| Compound | Symmetry | Functional | Result |
|---|---|---|---|
| Ru1 Sn2 | Fm-3m, No. 225 | PET-MAD-S 1.6 (machine-learned potential) | unit cell volume (12 atoms) 253.3 Å³ |
| Co1 Ga1 Ru1 Ta1 | F-43m, No. 216 | PBEsol | unit cell volume 218.7 Å³; number of formula units Z 4; volume per atom 13.67 Å³ |